Simulation summary

compound, symmetry, theory, remark, result
stibnite antimony trisulfide, "Pnma, #62", r²SCAN+SOC, -, 900 K conductivity-to-relaxation-time ratio (undoped) 0.0017 ×10¹⁸ per Ω m s
Zn₂GeSiAs₄, "I-42m, #121", HSE06+SOC, -, "σa/τ (undoped, 300 K) 0.0011 ×10¹⁸ per Ω m s; σa/τ (undoped, 600 K) 0.12 ×10¹⁸ per Ω m s; σa/τ (undoped, 900 K) 0.78 ×10¹⁸ per Ω m s; intrinsic c-axis conductivity per unit relaxation time (σc/τ) at room temperature 0.00076 ×10¹⁸ per Ω m s; intrinsic c-axis conductivity per unit relaxation time (σc/τ) at T = 600 K 0.083 ×10¹⁸ per Ω m s; intrinsic c-axis conductivity per unit relaxation time (σc/τ) at T = 900 K 0.54 ×10¹⁸ per Ω m s"
Ba₃AlP₃, "Cmce, #64", r²SCAN+SOC, "The undoped crystal's own electrons and holes change the coefficient by 10 μV/K or more up to 10¹⁸ per cm³ at 900 K, and the second set's often at heavier doping and lower temperature too. Those values hang on the gap, and on giving electrons and holes the same relaxation time. r2SCAN usually makes a gap too narrow. HSE06 gives these bands a gap of 1.31 eV", "σa/τ (undoped, 600 K) 0.00031 ×10¹⁸ per Ω m s; σa/τ (undoped, 900 K) 0.011 ×10¹⁸ per Ω m s; intrinsic b-axis conductivity normalised by the relaxation time τ at 600 K 0.00076 ×10¹⁸ per Ω m s; intrinsic b-axis conductivity normalised by the relaxation time τ at 900 K 0.029 ×10¹⁸ per Ω m s; intrinsic c-axis conductivity per unit relaxation time (σc/τ) at T = 600 K 0.00091 ×10¹⁸ per Ω m s; intrinsic c-axis conductivity per unit relaxation time (σc/τ) at T = 900 K 0.034 ×10¹⁸ per Ω m s"
HgCdSe2, Cm, r²SCAN+SOC, "The undoped crystal's own electrons and holes change the coefficient by 10 μV/K or more up to 10¹⁹ per cm³ at 300 K, up to 10¹⁹ at 600 K and up to 10²⁰ at 900 K, and the second set's often at heavier doping and lower temperature too. Those values, of which some even have their sign reversed, hang on the gap, and on giving electrons and holes the same relaxation time. r2SCAN usually makes a gap too narrow. HSE06 gives these bands a gap of 0.54 eV", undoped conductivity-to-relaxation-time ratio in the third most conductive principal direction at room temperature 0.17 ×10¹⁸ per Ω m s; undoped conductivity-to-relaxation-time ratio in the third most conductive principal direction at 600 K 0.77 ×10¹⁸ per Ω m s; undoped conductivity-to-relaxation-time ratio in the third most conductive principal direction at 900 K 1.7 ×10¹⁸ per Ω m s
CaRh₂Ge₂, "I4/mmm, #139", r²SCAN+SOC, "The undoped crystal's own electrons and holes change the coefficient by 10 μV/K or more up to 10²¹ per cm³ at 300 K, up to 10²¹ at 600 K and up to 10²¹ at 900 K, and the second set's often at heavier doping and lower temperature too. Those values hang on the overlap, and on giving electrons and holes the same relaxation time. HSE06 gives these bands no gap", "σa/τ (undoped, 300 K) 300 ×10¹⁸ per Ω m s; σa/τ (undoped, 600 K) 300 ×10¹⁸ per Ω m s; σa/τ (undoped, 900 K) 300 ×10¹⁸ per Ω m s; intrinsic c-axis conductivity per unit relaxation time (σc/τ) at room temperature 560 ×10¹⁸ per Ω m s; intrinsic c-axis conductivity per unit relaxation time (σc/τ) at T = 600 K 560 ×10¹⁸ per Ω m s; intrinsic c-axis conductivity per unit relaxation time (σc/τ) at T = 900 K 550 ×10¹⁸ per Ω m s"
LuBiO₂, "R-3m, #166", r²SCAN+SOC, "The undoped crystal's own electrons and holes change the coefficient by 10 μV/K or more up to 10²¹ per cm³ at 300 K, up to 10²¹ at 600 K and up to 10²¹ at 900 K, and the second set's often at heavier doping and lower temperature too. Those values, of which some even have their sign reversed, hang on the overlap, and on giving electrons and holes the same relaxation time. r2SCAN can close a real gap. HSE06 gives these bands no gap", "σa/τ (undoped, 300 K) 820 ×10¹⁸ per Ω m s; σa/τ (undoped, 600 K) 810 ×10¹⁸ per Ω m s; σa/τ (undoped, 900 K) 810 ×10¹⁸ per Ω m s; intrinsic c-axis conductivity per unit relaxation time (σc/τ) at room temperature 3.2 ×10¹⁸ per Ω m s; intrinsic c-axis conductivity per unit relaxation time (σc/τ) at T = 600 K 4.4 ×10¹⁸ per Ω m s; intrinsic c-axis conductivity per unit relaxation time (σc/τ) at T = 900 K 5.9 ×10¹⁸ per Ω m s"
InTeSe3, P21/m, r²SCAN+SOC, "The undoped crystal's own electrons and holes change the coefficient by 10 μV/K or more up to 10²¹ per cm³ at 300 K, up to 10²¹ at 600 K and up to 10²¹ at 900 K, and the second set's often at heavier doping and lower temperature too. Those values hang on the overlap, and on giving electrons and holes the same relaxation time. r2SCAN can close a real gap. HSE06 gives these bands no gap", "electrical conductivity per relaxation time σ/τ of the undoped material in its most conductive direction at room temperature 73 ×10¹⁸ per Ω m s; electrical conductivity per relaxation time σ/τ of the undoped material in its most conductive direction at 600 K 74 ×10¹⁸ per Ω m s; electrical conductivity per relaxation time σ/τ of the undoped material in its most conductive direction at 900 K 76 ×10¹⁸ per Ω m s; σ/τ (no doping, second principal direction, T = 300 K) 15 ×10¹⁸ per Ω m s; σ/τ (no doping, second principal direction, T = 600 K) 16 ×10¹⁸ per Ω m s; σ/τ (no doping, second principal direction, T = 900 K) 16 ×10¹⁸ per Ω m s"
ordered Mg₀.₂₅Cd₀.₇₅Te, "I-42m, #121", HSE06+SOC, -, 900 K conductivity-to-relaxation-time ratio (undoped) 9.3e-05 ×10¹⁸ per Ω m s
Ag₂SiSe₃, "P2₁/c, #14", HSE06+SOC, -, 900 K conductivity-to-relaxation-time ratio (undoped) 0.00024 ×10¹⁸ per Ω m s
YMoN₃, "Ama2, #40", r²SCAN+SOC, "The undoped crystal's own electrons and holes change the coefficient by 10 μV/K or more up to 10¹⁸ per cm³ at 900 K, and the second set's often at heavier doping and lower temperature too. Those values hang on the gap, and on giving electrons and holes the same relaxation time. r2SCAN usually makes a gap too narrow. HSE06 gives these bands a gap of 1.98 eV", 600 K conductivity-to-relaxation-time ratio (undoped) 6.6e-05 ×10¹⁸ per Ω m s; 900 K conductivity-to-relaxation-time ratio (undoped) 0.0065 ×10¹⁸ per Ω m s
AgIn₂AsS₂, "I-4m2, #119", r²SCAN+SOC, "The undoped crystal's own electrons and holes change the coefficient by 10 μV/K or more up to 10¹⁹ per cm³ at 600 K and up to 10²⁰ at 900 K, and the second set's often at heavier doping and lower temperature too. Those values, of which some even have their sign reversed, hang on the gap, and on giving electrons and holes the same relaxation time. r2SCAN usually makes a gap too narrow. HSE06 gives these bands a gap of 0.77 eV", 300 K conductivity-to-relaxation-time ratio (undoped) 0.0085 ×10¹⁸ per Ω m s; 600 K conductivity-to-relaxation-time ratio (undoped) 0.29 ×10¹⁸ per Ω m s; 900 K conductivity-to-relaxation-time ratio (undoped) 1.1 ×10¹⁸ per Ω m s
BeZnSi₂P₄, "I-4, #82", r²SCAN+SOC, -, 900 K conductivity-to-relaxation-time ratio (undoped) 0.0011 ×10¹⁸ per Ω m s
Sn₂TeSe₆, "C2/m, #12", HSE06+SOC, -, 300 K conductivity-to-relaxation-time ratio (undoped) 3.2e-05 ×10¹⁸ per Ω m s; 600 K conductivity-to-relaxation-time ratio (undoped) 0.028 ×10¹⁸ per Ω m s; 900 K conductivity-to-relaxation-time ratio (undoped) 0.35 ×10¹⁸ per Ω m s
Sr₄SbAsO, "I4mm, #107", HSE06+SOC, -, 900 K conductivity-to-relaxation-time ratio (undoped) 0.00024 ×10¹⁸ per Ω m s
SrAgScTe₃, "P2₁/m, #11", HSE06+SOC, -, 600 K conductivity-to-relaxation-time ratio (undoped) 0.0014 ×10¹⁸ per Ω m s; 900 K conductivity-to-relaxation-time ratio (undoped) 0.035 ×10¹⁸ per Ω m s
Sc₂Rh₅GeB₂, "P4/mbm, #127", r²SCAN+SOC, "The undoped crystal's own electrons and holes change the coefficient by 10 μV/K or more up to 10²¹ per cm³ at 300 K, up to 10²¹ at 600 K and up to 10²¹ at 900 K, and the second set's often at heavier doping and lower temperature too. Those values, of which some even have their sign reversed, hang on the overlap, and on giving electrons and holes the same relaxation time. r2SCAN can close a real gap. HSE06 gives these bands no gap", "σa/τ (undoped, 300 K) 48 ×10¹⁸ per Ω m s; σa/τ (undoped, 600 K) 47 ×10¹⁸ per Ω m s; σa/τ (undoped, 900 K) 48 ×10¹⁸ per Ω m s; intrinsic c-axis conductivity per unit relaxation time (σc/τ) at room temperature 420 ×10¹⁸ per Ω m s; intrinsic c-axis conductivity per unit relaxation time (σc/τ) at T = 600 K 420 ×10¹⁸ per Ω m s; intrinsic c-axis conductivity per unit relaxation time (σc/τ) at T = 900 K 420 ×10¹⁸ per Ω m s"
CdAl₄P₄Se, "R3m, #160", r²SCAN+SOC, -, 900 K conductivity-to-relaxation-time ratio (undoped) 0.00012 ×10¹⁸ per Ω m s
BaSrGe, "Pnma, #62", r²SCAN+SOC, "The undoped crystal's own electrons and holes change the coefficient by 10 μV/K or more up to 10¹⁸ per cm³ at 300 K, up to 10¹⁹ at 600 K and up to 10²⁰ at 900 K, and the second set's often at heavier doping and lower temperature too. Those values, of which some even have their sign reversed, hang on the gap, and on giving electrons and holes the same relaxation time. r2SCAN usually makes a gap too narrow. HSE06 gives these bands a gap of 0.36 eV", intrinsic c-axis conductivity per unit relaxation time (σc/τ) at room temperature 0.0089 ×10¹⁸ per Ω m s; intrinsic c-axis conductivity per unit relaxation time (σc/τ) at T = 600 K 0.17 ×10¹⁸ per Ω m s; intrinsic c-axis conductivity per unit relaxation time (σc/τ) at T = 900 K 0.60 ×10¹⁸ per Ω m s
As2Te2Se, R-3m, r²SCAN+SOC, "The undoped crystal's own electrons and holes change the coefficient by 10 μV/K or more up to 10¹⁸ per cm³ at 600 K and up to 10¹⁹ at 900 K, and the second set's often at heavier doping and lower temperature too. Those values, of which some even have their sign reversed, hang on the gap, and on giving electrons and holes the same relaxation time. r2SCAN usually makes a gap too narrow. HSE06 gives these bands a gap of 0.61 eV", "σa/τ (undoped, 300 K) 0.00058 ×10¹⁸ per Ω m s; σa/τ (undoped, 900 K) 1.1 ×10¹⁸ per Ω m s; intrinsic c-axis conductivity per unit relaxation time (σc/τ) at room temperature 0.00021 ×10¹⁸ per Ω m s; intrinsic c-axis conductivity per unit relaxation time (σc/τ) at T = 600 K 0.046 ×10¹⁸ per Ω m s; intrinsic c-axis conductivity per unit relaxation time (σc/τ) at T = 900 K 0.43 ×10¹⁸ per Ω m s"
1T-SnSe2, P-3m1, HSE06+SOC, -, 600 K conductivity-to-relaxation-time ratio (undoped) 0.00019 ×10¹⁸ per Ω m s; 900 K conductivity-to-relaxation-time ratio (undoped) 0.016 ×10¹⁸ per Ω m s
PrAsS, "Pnma, #62", HSE06, -, 300 K conductivity-to-relaxation-time ratio (undoped) 2.0 ×10¹⁸ per Ω m s; 600 K conductivity-to-relaxation-time ratio (undoped) 6.6 ×10¹⁸ per Ω m s; 900 K conductivity-to-relaxation-time ratio (undoped) 11 ×10¹⁸ per Ω m s
BaAl₂Si₂, "I4/mmm, #139", r²SCAN+SOC, "The undoped crystal's own electrons and holes change the coefficient by 10 μV/K or more up to 10²¹ per cm³ at 300 K, up to 10²¹ at 600 K and up to 10²¹ at 900 K, and the second set's often at heavier doping and lower temperature too. Those values hang on the overlap, and on giving electrons and holes the same relaxation time. r2SCAN can close a real gap. HSE06 gives these bands no gap", 300 K conductivity-to-relaxation-time ratio (undoped) 170 ×10¹⁸ per Ω m s; 600 K conductivity-to-relaxation-time ratio (undoped) 170 ×10¹⁸ per Ω m s; 900 K conductivity-to-relaxation-time ratio (undoped) 170 ×10¹⁸ per Ω m s
InSbS₄, "P2/m, #10", r²SCAN+SOC, "The undoped crystal's own electrons and holes change the coefficient by 10 μV/K or more up to 10¹⁸ per cm³ at 600 K and up to 10¹⁹ at 900 K, and the second set's often at heavier doping and lower temperature too. Those values, of which some even have their sign reversed, hang on the gap, and on giving electrons and holes the same relaxation time. r2SCAN usually makes a gap too narrow. HSE06 gives these bands a gap of 1.13 eV", 300 K conductivity-to-relaxation-time ratio (undoped) 3.1e-05 ×10¹⁸ per Ω m s; 600 K conductivity-to-relaxation-time ratio (undoped) 0.025 ×10¹⁸ per Ω m s; 900 K conductivity-to-relaxation-time ratio (undoped) 0.30 ×10¹⁸ per Ω m s
SrZnSn, P63/mmc, r²SCAN+SOC, "The undoped crystal's own electrons and holes change the coefficient by 10 μV/K or more up to 10²⁰ per cm³ at 300 K, up to 10²⁰ at 600 K and up to 10²⁰ at 900 K, and the second set's often at heavier doping and lower temperature too. Those values, of which some even have their sign reversed, hang on the overlap, and on giving electrons and holes the same relaxation time. r2SCAN can close a real gap. HSE06 gives these bands no gap", "σa/τ (undoped, 300 K) 35 ×10¹⁸ per Ω m s; σa/τ (undoped, 600 K) 43 ×10¹⁸ per Ω m s; σa/τ (undoped, 900 K) 52 ×10¹⁸ per Ω m s; intrinsic c-axis conductivity per unit relaxation time (σc/τ) at room temperature 14 ×10¹⁸ per Ω m s; intrinsic c-axis conductivity per unit relaxation time (σc/τ) at T = 600 K 15 ×10¹⁸ per Ω m s; intrinsic c-axis conductivity per unit relaxation time (σc/τ) at T = 900 K 17 ×10¹⁸ per Ω m s"
Ag₂BeSnS₄, "I-42m, #121", HSE06+SOC, -, "σa/τ (undoped, 900 K) 0.0012 ×10¹⁸ per Ω m s; intrinsic c-axis conductivity per unit relaxation time (σc/τ) at T = 900 K 0.00068 ×10¹⁸ per Ω m s"
BaMg₃Sn₂, "C2/m, #12", r²SCAN+SOC, "The undoped crystal's own electrons and holes change the coefficient by 10 μV/K or more up to 10²¹ per cm³ at 300 K, up to 10²¹ at 600 K and up to 10²¹ at 900 K, and the second set's often at heavier doping and lower temperature too. Those values hang on the overlap, and on giving electrons and holes the same relaxation time. r2SCAN can close a real gap. HSE06 gives these bands no gap", "electrical conductivity per relaxation time σ/τ of the undoped material in its most conductive direction at room temperature 120 ×10¹⁸ per Ω m s; electrical conductivity per relaxation time σ/τ of the undoped material in its most conductive direction at 600 K 120 ×10¹⁸ per Ω m s; electrical conductivity per relaxation time σ/τ of the undoped material in its most conductive direction at 900 K 130 ×10¹⁸ per Ω m s; σ/τ (no doping, second principal direction, T = 300 K) 54 ×10¹⁸ per Ω m s; σ/τ (no doping, second principal direction, T = 600 K) 56 ×10¹⁸ per Ω m s; σ/τ (no doping, second principal direction, T = 900 K) 62 ×10¹⁸ per Ω m s"
K2Sn2S5, C2/c, r²SCAN+SOC, -, "electrical conductivity per relaxation time σ/τ of the undoped material in its most conductive direction at 900 K 0.00018 ×10¹⁸ per Ω m s; σ/τ (no doping, second principal direction, T = 900 K) 3.8e-05 ×10¹⁸ per Ω m s; undoped conductivity-to-relaxation-time ratio in the third most conductive principal direction at 900 K 2.6e-05 ×10¹⁸ per Ω m s"
O3-NaRhO₂, -, r²SCAN+SOC, "The undoped crystal's own electrons and holes change the coefficient by 10 μV/K or more up to 10¹⁸ per cm³ at 900 K, and the second set's often at heavier doping and lower temperature too. Those values hang on the gap, and on giving electrons and holes the same relaxation time. r2SCAN usually makes a gap too narrow. HSE06 gives these bands a gap of 3.22 eV; The holes are so heavy that they may hop rather than move in bands, which the calculation assumes", "σa/τ (undoped, 900 K) 0.0011 ×10¹⁸ per Ω m s; intrinsic c-axis conductivity per unit relaxation time (σc/τ) at T = 900 K 0.00064 ×10¹⁸ per Ω m s"
OsSi2, C2/m, HSE06+SOC, -, undoped conductivity-to-relaxation-time ratio in the third most conductive principal direction at room temperature 0.018 ×10¹⁸ per Ω m s; undoped conductivity-to-relaxation-time ratio in the third most conductive principal direction at 600 K 0.50 ×10¹⁸ per Ω m s; undoped conductivity-to-relaxation-time ratio in the third most conductive principal direction at 900 K 1.8 ×10¹⁸ per Ω m s
AgCuS (silver copper sulfide), "Pnma, #62", r²SCAN+SOC, "The undoped crystal's own electrons and holes change the coefficient by 10 μV/K or more up to 10¹⁸ per cm³ at 600 K and up to 10¹⁹ at 900 K, and the second set's often at heavier doping and lower temperature too. Those values, of which some even have their sign reversed, hang on the gap, and on giving electrons and holes the same relaxation time. r2SCAN usually makes a gap too narrow", intrinsic c-axis conductivity per unit relaxation time (σc/τ) at room temperature 5.4e-06 ×10¹⁸ per Ω m s; intrinsic c-axis conductivity per unit relaxation time (σc/τ) at T = 600 K 0.012 ×10¹⁸ per Ω m s; intrinsic c-axis conductivity per unit relaxation time (σc/τ) at T = 900 K 0.22 ×10¹⁸ per Ω m s
TlC3H2Se, P-1, HSE06+SOC, -, "electrical conductivity per relaxation time σ/τ of the undoped material in its most conductive direction at 900 K 0.00017 ×10¹⁸ per Ω m s; σ/τ (no doping, second principal direction, T = 900 K) 0.00015 ×10¹⁸ per Ω m s; undoped conductivity-to-relaxation-time ratio in the third most conductive principal direction at 900 K 3e-05 ×10¹⁸ per Ω m s"
HgZn2Se3, Cc, HSE06+SOC, -, "electrical conductivity per relaxation time σ/τ of the undoped material in its most conductive direction at 900 K 0.0014 ×10¹⁸ per Ω m s; σ/τ (no doping, second principal direction, T = 900 K) 0.0013 ×10¹⁸ per Ω m s; undoped conductivity-to-relaxation-time ratio in the third most conductive principal direction at 900 K 0.0013 ×10¹⁸ per Ω m s"